formula; symmetry; case; theory; remark; result
beta-yttrium disilicate; -; Cl atom occupying an O lattice site, crystallographic site 2c, frac. coords. [0, 0, 0.5]; HSE06; further charges may be stable; "(+1/-1) level relative to the valence band maximum 5.87 eV; (+1/-1) level's depth below the conduction band minimum 0.72 eV"
hexagonal germanium dioxide; -; Si atom occupying a Ge lattice site complexed with a vacancy on the Ge sublattice; PBE0; "the host may rearrange around Si_Ge–v_Ge(-2); Si_Ge–v_Ge(-4) may not be converged; Si_Ge–v_Ge can rearrange into a lower defect"; (-2/-4) level relative to the valence band maximum 5.09 eV
Mg4P6N12S; I-43m; F on S's site; DD-RSH-CAM; -; "(+1/0) level relative to the valence band maximum 4.68 eV; (+1/0) level's depth below the conduction band minimum 2.88 eV; (0/-1) level relative to the valence band maximum 5.21 eV; (0/-1) level's depth below the conduction band minimum 2.35 eV; (-1/-2) level relative to the valence band maximum 7.11 eV; (-1/-2) level's depth below the conduction band minimum 0.45 eV"
Zn2TaN3; #36; N antisite on the Zn site; HSE06; further charges may be stable; "(-2/-3) level relative to the valence band maximum 3.44 eV; (-2/-3) level's depth below the conduction band minimum 0.05 eV"
Cu2HfTe3; C2/m; Al on Hf's site; r2SCAN with HSE06 band edges; -; "(0/-1) level relative to the valence band maximum 0.02 eV; (0/-1) level's depth below the conduction band minimum 0.53 eV"
Al5As3S3; Pmm2; S on Al's site, site 1a at 0 0 0; DD-RSH-CAM; -; "(-1/-3) level relative to the valence band maximum 2.28 eV; (-1/-3) level's depth below the conduction band minimum 0.39 eV"
β-Ga2O3; C2/m; interstitial Zn; HSE06; further charges may be stable; "(+2/+1) level relative to the valence band maximum 4.09 eV; (+2/+1) level's depth below the conduction band minimum 0.12 eV; (+1/0) level relative to the valence band maximum 4.18 eV; (+1/0) level's depth below the conduction band minimum 0.03 eV"
CuHgSeBr; #51; vacancy on the Hg sublattice, Wyckoff position 2f (0.25, 0.5, 0.72); HSE06; further charges may be stable; "(0/-1) level relative to the valence band maximum 0.13 eV; (0/-1) level's depth below the conduction band minimum 1.68 eV; (-1/-2) level relative to the valence band maximum 0.87 eV; (-1/-2) level's depth below the conduction band minimum 0.94 eV"
magnesium selenate; #63; C atom occupying an O lattice site, 8g site at (0.25, 0.47, 0.25); HSE06; -; "(+2/+1) level relative to the valence band maximum 1.98 eV; (+2/+1) level's depth below the conduction band minimum 3.36 eV; (+1/0) level relative to the valence band maximum 4.99 eV; (+1/0) level's depth below the conduction band minimum 0.36 eV"
Sr3SbBO3; #194; Li atom occupying a Sr lattice site, Wyckoff position 4f (1/3, 2/3, 0.61); HSE06; further charges may be stable; "(0/-1) level relative to the valence band maximum 0.62 eV; (0/-1) level's depth below the conduction band minimum 2.31 eV"
La4SiO8; Pnma; Cr on La's site, site 4c at 0.01 0.25 0.01; HSE06; -; "(0/-1) level relative to the valence band maximum 3.00 eV; (0/-1) level's depth below the conduction band minimum 2.70 eV; (-1/-2) level relative to the valence band maximum 5.35 eV; (-1/-2) level's depth below the conduction band minimum 0.35 eV; (-2/-3) level relative to the valence band maximum 5.60 eV; (-2/-3) level's depth below the conduction band minimum 0.10 eV"
wurtzite zinc oxide; -; vanadium atom occupying a Zn lattice site; HSE06; further charges may be stable; "(+3/+2) level relative to the valence band maximum 0.46 eV; (+3/+2) level's depth below the conduction band minimum 2.07 eV; (+2/+1) level relative to the valence band maximum 1.34 eV; (+2/+1) level's depth below the conduction band minimum 1.18 eV"
cubic gallium antimonide; -; C atom occupying a Sb lattice site; HSE06; -; "(0/-1) level relative to the valence band maximum 0.02 eV; (0/-1) level's depth below the conduction band minimum 0.86 eV"
Sr3AlP3; #64; Si atom occupying an Al lattice site; r2SCAN+rVV10 with HSE06 band edges; further charges may be stable; "(+1/0) level relative to the valence band maximum 1.76 eV; (+1/0) level's depth below the conduction band minimum 0.03 eV"
h-BN; P63/mmc; Al on B's site next to a vacancy of B; r2SCAN; Al_B–v_B(0) has rearranged away from the named sites; (0/-1) level relative to the valence band maximum 2.00 eV
Ba2HfSe2S2; #139; K atom occupying a Ba lattice site; r2SCAN+rVV10 with HSE06 band edges; further charges may be stable; "(0/-1) level relative to the valence band maximum 0.19 eV; (0/-1) level's depth below the conduction band minimum 1.21 eV"
Y3IrO6; #148; N atom occupying an O lattice site, Wyck. 18f, x/a = 0.03, y/b = 0.2, z/c = 0.89; HSE06; further charges may be stable; "(0/-1) level relative to the valence band maximum 0.67 eV; (0/-1) level's depth below the conduction band minimum 3.18 eV"
Ba2InNbO6; Fm-3m; N on O's site; DD-RSH-CAM; further charges may be stable; "(+3/+2) level relative to the valence band maximum 1.48 eV; (+3/+2) level's depth below the conduction band minimum 4.80 eV; (+2/0) level relative to the valence band maximum 2.42 eV; (+2/0) level's depth below the conduction band minimum 3.86 eV; (0/-1) level relative to the valence band maximum 2.60 eV; (0/-1) level's depth below the conduction band minimum 3.68 eV"
SrZnSn(PO4)2; #2; Al atom occupying a Zn lattice site; HSE06; -; "(+1/0) level relative to the valence band maximum 3.66 eV; (+1/0) level's depth below the conduction band minimum 0.86 eV; (0/-1) level relative to the valence band maximum 3.88 eV; (0/-1) level's depth below the conduction band minimum 0.65 eV"
lanthanum calcium oxyborate; #8; Ca antisite on the La site; DD-RSH-CAM; further charges may be stable; "(0/-1) level relative to the valence band maximum 1.99 eV; (0/-1) level's depth below the conduction band minimum 6.06 eV"
Rb3Pr3P4S16; P-1; F on S's site, site 2i at 0.27 0.08 0.7; HSE06; 4f levels left out; "(+1/-1) level relative to the valence band maximum 1.69 eV; (+1/-1) level's depth below the conduction band minimum 1.58 eV"
GaAl7O12; #148; vacancy on the Ga sublattice; HSE06; further charges may be stable; "(+3/+2) level relative to the valence band maximum 0.34 eV; (+3/+2) level's depth below the conduction band minimum 7.11 eV; (+2/+1) level relative to the valence band maximum 0.81 eV; (+2/+1) level's depth below the conduction band minimum 6.64 eV; (+1/-1) level relative to the valence band maximum 1.62 eV; (+1/-1) level's depth below the conduction band minimum 5.83 eV"
CdZn2S3; #9; Li atom occupying a Cd lattice site; DD-RSH-CAM; -; "(+1/-1) level relative to the valence band maximum 0.70 eV; (+1/-1) level's depth below the conduction band minimum 2.76 eV"
α-quartz silica; -; C atom occupying a Si lattice site complexed with a N atom occupying an O lattice site; PBE0; -; (0/-1) level relative to the valence band maximum 4.36 eV
BaSc2Te4; #62; N atom occupying a Te lattice site, crystallographic site 4c, frac. coords. [0.09, 0.25, 0.57]; HSE06; -; "(0/-1) level relative to the valence band maximum 0.02 eV; (0/-1) level's depth below the conduction band minimum 1.02 eV"
GeTa2O6; #9; H interstitial; r2SCAN with HSE06 band edges; -; "(+1/-1) level relative to the valence band maximum 2.59 eV; (+1/-1) level's depth below the conduction band minimum 0.71 eV"
Y3AlO6; #36; Mg atom occupying an Al lattice site; HSE06; further charges may be stable; "(0/-1) level relative to the valence band maximum 0.75 eV; (0/-1) level's depth below the conduction band minimum 5.33 eV"
Al2GeSe; #122; Mg atom occupying an Al lattice site; DD-RSH-CAM; -; "(+1/0) level relative to the valence band maximum 0.38 eV; (+1/0) level's depth below the conduction band minimum 1.51 eV; (0/-1) level relative to the valence band maximum 0.81 eV; (0/-1) level's depth below the conduction band minimum 1.08 eV"
Pr5Si2O8(SeO3)3F; P-1; interstitial H; HSE06; 4f levels left out; "(+1/-1) level relative to the valence band maximum 3.62 eV; (+1/-1) level's depth below the conduction band minimum 1.96 eV"
SrCa3Hf4O12; Pm; Sr vacancy; DD-RSH-CAM; further charges may be stable; "(-1/-2) level relative to the valence band maximum 2.24 eV; (-1/-2) level's depth below the conduction band minimum 5.27 eV"
RbC4N5; #14; vacancy on the C sublattice; HSE06; -; "(+1/0) level relative to the valence band maximum 0.94 eV; (+1/0) level's depth below the conduction band minimum 4.05 eV; (0/-1) level relative to the valence band maximum 4.18 eV; (0/-1) level's depth below the conduction band minimum 0.81 eV"
LiSi2N3; #36; Pr atom occupying a Li lattice site; r2SCAN with HSE06 band edges; 4f levels left out; "(-1/-2) level relative to the valence band maximum 5.46 eV; (-1/-2) level's depth below the conduction band minimum 1.05 eV"